Calculated properties

- FeGe2 (space group I4/mcm), (312) surface: r2SCAN surface energy 1.23 J/m²
- rubidium magnesium zinc fluoride RbMgZnF<sub>6</sub> (space group Imma): r2SCAN average spin moment per Zn atom including induced moments 1 μ_B